compound, symmetry, theory, states at the Fermi level [per eV per atom]
ZnPtCoZr, F-43m, r²SCAN, 0.31
Y6As2P3Se, C2/m, r²SCAN, 0.16
PdBaSi3, I4mm, r²SCAN, 0.35
Mo4TaTi, Cmmm, r²SCAN, 0.52
GaZnCu2Y, Imm2, r²SCAN, 0.54
Pd2CaSi3, C2/m, r²SCAN, 0.30
YZrTe4, P2/m, r2SCAN+rVV10, 0.41
Rh3Zn2, P4/mmm, r²SCAN, 0.63
Al9Fe3Ca, C2/m, r²SCAN, 0.34
AgSr2N, Cmcm, r²SCAN, 0.092
IrMo4Nb5, P4/mmm, r²SCAN, 0.54
Pt5CoMn2, Pbam, r²SCAN, 0.49
CaB3F12, P6_3/m, r²SCAN, 0.70
MgScLa3, C2/m, r²SCAN, 1.00
AlRu5Zr4, P4/mmm, r²SCAN, 0.23
Al3CuYGd2Si2, Amm2, r²SCAN, 0.41
Al2Zn2Ti3, Immm, r²SCAN, 0.52
AuCu2Hf3, P4mm, r²SCAN, 0.66
InCdY, P6_3mc, r²SCAN, 0.15
RuCo2Zr8, C2/m, r²SCAN, 0.73
Cu2PdLa8, C2/m, r²SCAN, 0.88
IrInBaO6, P312, r²SCAN, 0.62
Ni3W2Si, Amm2, r²SCAN, 0.66
Pd12La2As7, P-3, r²SCAN, 0.45